Simulation summary

We ran r²SCAN on La2In3Sn3 [Pmmm] and found that its convex hull distance ΔE_hull is 0.0 meV per atom, its E_coh is 3.71 eV/atom, its N(EF) is 0.47 per eV per atom, its bare electronic specific heat coefficient γ is 8.80 mJ/(mol K²), its mass per unit volume is 7.42 g/cm³ and its ΔHf (incl. SOC) is -0.603 eV/atom.
When Y3CoScS7 [P63] (same cell size and shape as Y3CoAlS7) is calculated with PBEsol+DMFT (remark: doubtful: the run may have ended in a false, metastable or unconverged electronic or spin state), the Sommerfeld parameter γ is 37.82 mJ/(mol K²).
When ZnO [R3m] is calculated with r²SCAN, the Cv (T = 50 K) is 8.0 J/(mol K), the Cv (T = 100 K) is 18.0 J/(mol K), the Cv (T = 200 K) is 32.4 J/(mol K), the Cv (T = 298 K) is 39.8 J/(mol K), the Cv (T = 600 K) is 47.0 J/(mol K) and the Cv (T = 1000 K) is 48.8 J/(mol K). Experiment gives ZnO (wurtzite, P63mc) a heat capacity of 40.2 J/(mol K) (298 K).
We ran r²SCAN on ScHf2Cu4Ge4 [Immm] and found that its convex hull distance ΔE_hull is 24 meV per atom, its E_coh is 4.83 eV/atom, its N(EF) is 0.30 per eV per atom, its bare electronic specific heat coefficient γ is 7.7 mJ/(mol K²), its mass per unit volume is 9.20 g/cm³ and its ΔHf (incl. SOC) is -0.479 eV/atom.
We ran PBEsol+DMFT on FeZr2Ga2 [P4/mbm] (same cell size and shape as FeTi2Ga2) and found that its Sommerfeld parameter γ is 14.720 mJ/(mol K²).
When Sc3SnN [Pm-3m] is calculated with r2SCAN, harmonic, the upper bound over lower bound of the lowest forbidden phonon frequency range (DFT-r2SCAN, 1 if there is none) is 1.33, the zero-point vibrational energy (ZPVE) from the r2SCAN meta-GGA is 44.5 meV per atom and the harmonic vibrational entropy at 298 K from r2SCAN is 131.5 J/(mol K).
We ran r²SCAN on Ca2Ni3Ir [R-3m] and found that its convex hull distance ΔE_hull is 0.0 meV per atom, its E_coh is 4.48 eV/atom, its N(EF) is 0.52 per eV per atom, its bare electronic specific heat coefficient γ is 7.38 mJ/(mol K²), its mass per unit volume is 7.93 g/cm³ and its ΔHf (incl. SOC) is -0.274 eV/atom.
When Mg3BeAl8O16 [P63mc] is calculated with r²SCAN, the entropy of lattice vibrations at 50 K is 3 J/(mol K), the entropy of lattice vibrations at 100 K is 31 J/(mol K), the entropy of lattice vibrations at 200 K is 154 J/(mol K), the entropy of lattice vibrations at 298 K is 305 J/(mol K), the entropy of lattice vibrations at 600 K is 686 J/(mol K) and the entropy of lattice vibrations at 1000 K is 1014 J/(mol K).